Calculated properties

BaGeF₆ (112̄0) (R3̄m)/CsN₃ (110) (I4/mcm) interface / r2SCAN+rVV10 / work of separation: 0.122 J m-2 / minimum interfacial distance: 3.16 Å / interfacial dipole energy: 0.175 eV